Calculated properties

In2Ga3Bi2 (C2/m) by r2SCAN+rVV10 => quadrupole coupling size (Bi) 186 MHz, highest NQR line (Bi) 30.0 MHz
C12H12EuNaO12 (C222_1) by r2SCAN+rVV10 => mean Bader basin volume (Na) 8.7 Å³, mean Bader basin volume (Eu) 14.5 Å³, mean Bader basin volume (H) 4.0 Å³, mean Bader basin volume (C) 8.4 Å³, mean Bader basin volume (O) 16.7 Å³
YBiIrO5 (P2_1/c) by r2SCAN+rVV10 => volume 13 Å³/atom
RbC3O3 (C2/m), neutral He interstitial, 28-atom cell by LMBJ => computed widest gap near the Fermi level 3.092 eV, computed gap between filled and empty levels 1.256 eV
body-centered tetragonal In(101)/tetragonal ZnSnAs2(101) by r2SCAN+rVV10 => shortest distance across 2.69 Å, interface dipole -0.61 eV
La2PdNiSb2 (P-6m2) by r2SCAN meta-GGA => formation energy -1.1 eV/atom
Au2SiBi (R-3m) by r2SCAN meta-GGA => reflectance (450 nm) 77 %, reflectance (550 nm) 76 %, reflectance (633 nm) 77 %, reflectance (650 nm) 77 %
KLiZn2O3 (P42/mnm) by r2SCAN meta-GGA => formation energy -1.7 eV/atom
Li3RhO4 (C2/m) by r2SCAN meta-GGA => electrons per atom (filled shells, Rh 4d) 6.7, band centre from the valence band top (filled shells, Rh 4d) -3.93 eV, electrons per atom (filled shells, O 2p) 5.0, band centre from the valence band top (filled shells, O 2p) -2.75 eV
CrSi2 (Fddd) by HSE06 hybrid DFT => onset of strong absorption (10 per μm) 1.433 eV, reflectance at 589 nm 41.63 %, refractive index at 589 nm 4.455, extinction coefficient at 589 nm 0.880, refractive index at 193 nm 3.247, extinction coefficient at 193 nm 3.524; vs lab value: CrSi2 (P6222): refractive index 1.214 (at 193.7 nm, polycrystalline film, synchrotron ellipsometry)
MnNpBr6 (R-3) by r2SCAN+U+rVV10 => mean electron effective mass 7.30 m_e
Ba2ErPuO6 (C2/m) by HSE06 hybrid DFT (remark: 4f levels left out) => computed band gap 3.1 eV
Y2MgAu (P4/mmm) by r2SCAN meta-GGA => elastic constant (C11) 98.7 GPa, elastic constant (C12) 57.3 GPa, elastic constant (C13) 44.0 GPa, elastic constant (C33) 66.2 GPa, elastic constant (C44) 37.6 GPa, elastic constant (C66) 40.8 GPa
LaFeIrO6 (P312) by r2SCAN+U => distance to the next valence band of its spin 0.00 eV
MnSc2SnO6 (R3) by r2SCAN+U and HSE06 => highest polar longitudinal frequency 707 cm-1
YTaN2 (Pnma) by r2SCAN meta-GGA => absorption of a small sphere in water (400 to 700 nm) 18 μm²/μm³, absorption of a small sphere in water (700 to 1350 nm) 5.1 μm²/μm³
RbLaMo2O8 (P4/nnc) by r2SCAN meta-GGA => electron mass (in the ab plane) 5.6 m_e, electron mass (along c) 5.8 m_e
β-Si3N4, Hf dopant on a Si site (Hf_Si) by HSE06 hybrid DFT (remark: some electrons of Hf_Si(-2) may be the host's own; shallow levels aren't counted) => lowest stable charge -2 e
C22H20CoN6O10 (P-1) by r2SCAN+rVV10 => other spins edge below the valence band top 0.52 eV, other spins edge above the conduction band bottom 0.00 eV
PrCo2As2 (I4/mmm) by r2SCAN meta-GGA => volume 17 Å³/atom
Li2TeF6 (P-31m), (10-11) surface plane, 9.6 Å thin film by HSEsol => computed band gap 5.4 eV
SeF (P1) by r2SCAN+rVV10 => bulk over shear modulus 1.61, longitudinal sound speed 2.45 km/s, transverse sound speed 1.43 km/s, mean sound speed 1.59 km/s, Debye temperature 175 K, minimum lattice thermal conductivity 0.41 W/(m K)
ZnSn5 (Cmmm) by AM05 => volume 25 Å³/atom
Cd2Be3S5 (I-4m2) by HSE06 hybrid DFT => mean electron effective mass 0.27 m_e